Simulation summary

AgIn0.1Al0.9O2 (space group R-3m), random substitutional alloy | hybrid DFT (HSE06) | calculated band gap 2.67 eV
Ag2PbRuCl8 (silver lead ruthenium chloride) (space group P-1) | r2SCAN+rVV10 | calculated band gap 0.22 eV